First-principles data

In3AsSe6 (P-1, no. 2), In self-interstitial; r²SCAN+rVV10 with HSE06 band edges (remark: further charges may be stable); ε(3+/+) − Ev: 0.64 eV; Ec − ε(3+/+): 0.77 eV
Ti3Rh2Cu2Al (Pmm2); PET-OMat-S (machine-learned potential); bulk elastic modulus: 136 GPa
bixbyite indium oxide, Ti on the In site adjacent to N on the O site; PBE0 (remark: N_O–Ti_In(+5) may not be converged); ε(5+/3+) − Ev: 0.85 eV
Mg2FeGe2 (C2/m); r²SCAN; mean atomic volume: 17.5 Å3/atom
chromium manganese tin nitride (CrMn2SnN) (P4/mmm, no. 123); r²SCAN; DOS at EF with SOC: 0.30 per eV per atom
C7H8Cl2O4 (C2, no. 5), at 2 GPa; r²SCAN+D3(BJ)-ATM (remark: doubtful); directional harmonic mean hole mass ⟨1/mh*⟩⁻¹: 7.671 m_0
C4H8O8V (Aea2, no. 41); r²SCAN+U+rVV10; magnetisation μ0M: 0.059 T
ScZr2Au6 (C2/m); r²SCAN; DOS at the Fermi level: 0.36 per eV per atom